Calculated properties

compound, space group, theory, remark, result
TmMgSn, I4/mmm, HSE06 hybrid DFT, -, relaxation-time-normalized electrical conductivity of the undoped crystal at 300 K 230 ×10¹⁸ per Ω m s; relaxation-time-normalized electrical conductivity of the undoped crystal at 600 K 230 ×10¹⁸ per Ω m s; relaxation-time-normalized electrical conductivity of the undoped crystal at 900 K 230 ×10¹⁸ per Ω m s
ThOS, P4/nmm, r2SCAN + SOC, -, ratio of a-axis electrical conductivity to relaxation time at 900 K without doping 0.0010 ×10¹⁸ per Ω m s; ratio of c-axis electrical conductivity to relaxation time at 900 K without doping 0.00057 ×10¹⁸ per Ω m s
CoAsS, Pmn21, HSE06 + SOC, -, ratio of a-axis electrical conductivity to relaxation time at 600 K without doping 0.0036 ×10¹⁸ per Ω m s; ratio of a-axis electrical conductivity to relaxation time at 900 K without doping 0.096 ×10¹⁸ per Ω m s; intrinsic σ/τ along b at 600 K 0.0026 ×10¹⁸ per Ω m s; intrinsic σ/τ along b at 900 K 0.064 ×10¹⁸ per Ω m s; ratio of c-axis electrical conductivity to relaxation time at 600 K without doping 0.0019 ×10¹⁸ per Ω m s; ratio of c-axis electrical conductivity to relaxation time at 900 K without doping 0.050 ×10¹⁸ per Ω m s
PtTi3S8, R-3m, r2SCAN + SOC, "The undoped crystal's own electrons and holes change the coefficient by 10 μV/K or more up to 10¹⁹ per cm³ at 600 K and up to 10²⁰ at 900 K, and the second set's often at heavier doping and lower temperature too. Those values hang on the gap, and on giving electrons and holes the same relaxation time. r2SCAN usually makes a gap too narrow. HSE06 gives these bands a gap of 0.74 eV", ratio of a-axis electrical conductivity to relaxation time at 300 K without doping 0.015 ×10¹⁸ per Ω m s; ratio of a-axis electrical conductivity to relaxation time at 600 K without doping 0.68 ×10¹⁸ per Ω m s; ratio of a-axis electrical conductivity to relaxation time at 900 K without doping 3.4 ×10¹⁸ per Ω m s; ratio of c-axis electrical conductivity to relaxation time at 300 K without doping 0.0014 ×10¹⁸ per Ω m s; ratio of c-axis electrical conductivity to relaxation time at 600 K without doping 0.058 ×10¹⁸ per Ω m s; ratio of c-axis electrical conductivity to relaxation time at 900 K without doping 0.30 ×10¹⁸ per Ω m s
orthorhombic PdS2, -, r2SCAN + SOC, "The undoped crystal's own electrons and holes change the coefficient by 10 μV/K or more up to 10¹⁹ per cm³ at 300 K, up to 10²⁰ at 600 K and up to 10²⁰ at 900 K, and the second set's often at heavier doping and lower temperature too. Those values, of which some even have their sign reversed, hang on the gap, and on giving electrons and holes the same relaxation time. r2SCAN usually makes a gap too narrow. HSE06 gives these bands a gap of 0.86 eV", ratio of c-axis electrical conductivity to relaxation time at 300 K without doping 0.82 ×10¹⁸ per Ω m s; ratio of c-axis electrical conductivity to relaxation time at 600 K without doping 4.4 ×10¹⁸ per Ω m s; ratio of c-axis electrical conductivity to relaxation time at 900 K without doping 9.7 ×10¹⁸ per Ω m s
InCl, Cmcm, HSE06 + SOC, -, ratio of a-axis electrical conductivity to relaxation time at 900 K without doping 0.0015 ×10¹⁸ per Ω m s; intrinsic σ/τ along b at 900 K 0.00071 ×10¹⁸ per Ω m s; ratio of c-axis electrical conductivity to relaxation time at 900 K without doping 0.0022 ×10¹⁸ per Ω m s
Ca3Te2Se, Immm, r2SCAN + SOC, -, ratio of a-axis electrical conductivity to relaxation time at 900 K without doping 0.00016 ×10¹⁸ per Ω m s; intrinsic σ/τ along b at 900 K 0.00013 ×10¹⁸ per Ω m s; ratio of c-axis electrical conductivity to relaxation time at 900 K without doping 0.00012 ×10¹⁸ per Ω m s
CdZnSe2, Pmn21, r2SCAN + SOC, -, ratio of a-axis electrical conductivity to relaxation time at 900 K without doping 0.0016 ×10¹⁸ per Ω m s; intrinsic σ/τ along b at 900 K 0.0014 ×10¹⁸ per Ω m s; ratio of c-axis electrical conductivity to relaxation time at 900 K without doping 0.0015 ×10¹⁸ per Ω m s
Ag2GeTeS2, Imm2, r2SCAN + SOC, "The undoped crystal's own electrons and holes change the coefficient by 10 μV/K or more up to 10¹⁸ per cm³ at 600 K and up to 10¹⁹ at 900 K, and the second set's often at heavier doping and lower temperature too. Those values, of which some even have their sign reversed, hang on the gap, and on giving electrons and holes the same relaxation time. r2SCAN usually makes a gap too narrow. HSE06 gives these bands a gap of 0.97 eV", ratio of c-axis electrical conductivity to relaxation time at 300 K without doping 0.00033 ×10¹⁸ per Ω m s; ratio of c-axis electrical conductivity to relaxation time at 600 K without doping 0.050 ×10¹⁸ per Ω m s; ratio of c-axis electrical conductivity to relaxation time at 900 K without doping 0.34 ×10¹⁸ per Ω m s
Ge7Si25, P1, r2SCAN + SOC, "The undoped crystal's own electrons and holes change the coefficient by 10 μV/K or more up to 10¹⁸ per cm³ at 600 K and up to 10¹⁹ at 900 K, and the second set's often at heavier doping and lower temperature too. Those values hang on the gap, and on giving electrons and holes the same relaxation time. r2SCAN usually makes a gap too narrow. HSE06 gives these bands a gap of 1.03 eV", relaxation-time-normalized electrical conductivity of the undoped crystal at 600 K 0.013 ×10¹⁸ per Ω m s; relaxation-time-normalized electrical conductivity of the undoped crystal at 900 K 0.22 ×10¹⁸ per Ω m s
BaAg2GeSe3S, P1, r2SCAN + SOC, "The undoped crystal's own electrons and holes change the coefficient by 10 μV/K or more up to 10¹⁹ per cm³ at 900 K, and the second set's often at heavier doping and lower temperature too. Those values hang on the gap, and on giving electrons and holes the same relaxation time. r2SCAN usually makes a gap too narrow. HSE06 gives these bands a gap of 1.13 eV", smallest principal value of intrinsic σ/τ at 300 K 8.1e-06 ×10¹⁸ per Ω m s; smallest principal value of intrinsic σ/τ at 600 K 0.0075 ×10¹⁸ per Ω m s; smallest principal value of intrinsic σ/τ at 900 K 0.094 ×10¹⁸ per Ω m s
Zn3TeSe2, Cc, r2SCAN + SOC, -, intrinsic σ/τ along the most conductive axis at 900 K 0.00020 ×10¹⁸ per Ω m s; undoped σ/τ along the second-best conducting axis at 900 K 0.00019 ×10¹⁸ per Ω m s; smallest principal value of intrinsic σ/τ at 900 K 0.00018 ×10¹⁸ per Ω m s
TaSb2, C2/m, r2SCAN + SOC, "The undoped crystal's own electrons and holes change the coefficient by 10 μV/K or more up to 10²⁰ per cm³ at 300 K, up to 10²¹ at 600 K and up to 10²¹ at 900 K, and the second set's often at heavier doping and lower temperature too. Those values, of which some even have their sign reversed, hang on the overlap, and on giving electrons and holes the same relaxation time. HSE06 gives these bands no gap", intrinsic σ/τ along the most conductive axis at 300 K 40 ×10¹⁸ per Ω m s; intrinsic σ/τ along the most conductive axis at 600 K 43 ×10¹⁸ per Ω m s; intrinsic σ/τ along the most conductive axis at 900 K 48 ×10¹⁸ per Ω m s; undoped σ/τ along the second-best conducting axis at 300 K 35 ×10¹⁸ per Ω m s; undoped σ/τ along the second-best conducting axis at 600 K 39 ×10¹⁸ per Ω m s; undoped σ/τ along the second-best conducting axis at 900 K 44 ×10¹⁸ per Ω m s
C20H12FeN8Pd, P-1, r2SCAN + SOC, -, relaxation-time-normalized electrical conductivity of the undoped crystal at 900 K 0.00015 ×10¹⁸ per Ω m s
BiTeSe, C2/m, r2SCAN + SOC, "The undoped crystal's own electrons and holes change the coefficient by 10 μV/K or more up to 10¹⁹ per cm³ at 600 K and up to 10²⁰ at 900 K, and the second set's often at heavier doping and lower temperature too. Those values hang on the gap, and on giving electrons and holes the same relaxation time. r2SCAN usually makes a gap too narrow. HSE06 gives these bands a gap of 0.33 eV", relaxation-time-normalized electrical conductivity of the undoped crystal at 300 K 0.019 ×10¹⁸ per Ω m s; relaxation-time-normalized electrical conductivity of the undoped crystal at 600 K 0.80 ×10¹⁸ per Ω m s; relaxation-time-normalized electrical conductivity of the undoped crystal at 900 K 3.7 ×10¹⁸ per Ω m s
1T'-MoTe2, -, r2SCAN + SOC, "The undoped crystal's own electrons and holes change the coefficient by 10 μV/K or more up to 10²⁰ per cm³ at 300 K, up to 10²¹ at 600 K and up to 10²¹ at 900 K, and the second set's often at heavier doping and lower temperature too. Those values, of which some even have their sign reversed, hang on the overlap, and on giving electrons and holes the same relaxation time. r2SCAN can close a real gap. HSE06 gives these bands no gap", smallest principal value of intrinsic σ/τ at 300 K 6.5 ×10¹⁸ per Ω m s; smallest principal value of intrinsic σ/τ at 600 K 8.0 ×10¹⁸ per Ω m s; smallest principal value of intrinsic σ/τ at 900 K 9.4 ×10¹⁸ per Ω m s
GaAlTe2, P-6m2, HSE06 + SOC, -, relaxation-time-normalized electrical conductivity of the undoped crystal at 600 K 0.00014 ×10¹⁸ per Ω m s; relaxation-time-normalized electrical conductivity of the undoped crystal at 900 K 0.0085 ×10¹⁸ per Ω m s
SrGa2As2, P2/m, HSE06 + SOC, -, intrinsic σ/τ along the most conductive axis at 600 K 0.0012 ×10¹⁸ per Ω m s; intrinsic σ/τ along the most conductive axis at 900 K 0.037 ×10¹⁸ per Ω m s; undoped σ/τ along the second-best conducting axis at 600 K 0.0011 ×10¹⁸ per Ω m s; undoped σ/τ along the second-best conducting axis at 900 K 0.030 ×10¹⁸ per Ω m s; smallest principal value of intrinsic σ/τ at 600 K 0.00036 ×10¹⁸ per Ω m s; smallest principal value of intrinsic σ/τ at 900 K 0.0096 ×10¹⁸ per Ω m s
Er2Mo2C3, C2/m, r2SCAN + SOC, "The undoped crystal's own electrons and holes change the coefficient by 10 μV/K or more up to 10²¹ per cm³ at 300 K, up to 10²¹ at 600 K and up to 10²¹ at 900 K, and the second set's often at heavier doping and lower temperature too. Those values, of which some even have their sign reversed, hang on the overlap, and on giving electrons and holes the same relaxation time. r2SCAN can close a real gap", relaxation-time-normalized electrical conductivity of the undoped crystal at 300 K 170 ×10¹⁸ per Ω m s; relaxation-time-normalized electrical conductivity of the undoped crystal at 600 K 180 ×10¹⁸ per Ω m s; relaxation-time-normalized electrical conductivity of the undoped crystal at 900 K 180 ×10¹⁸ per Ω m s
In2AlAs3, I-4m2, HSE06 + SOC, -, relaxation-time-normalized electrical conductivity of the undoped crystal at 600 K 0.00011 ×10¹⁸ per Ω m s; relaxation-time-normalized electrical conductivity of the undoped crystal at 900 K 0.0064 ×10¹⁸ per Ω m s
Ba2AlTe4, P21/m, HSE06 + SOC, -, smallest principal value of intrinsic σ/τ at 300 K 0.096 ×10¹⁸ per Ω m s; smallest principal value of intrinsic σ/τ at 600 K 0.10 ×10¹⁸ per Ω m s; smallest principal value of intrinsic σ/τ at 900 K 0.13 ×10¹⁸ per Ω m s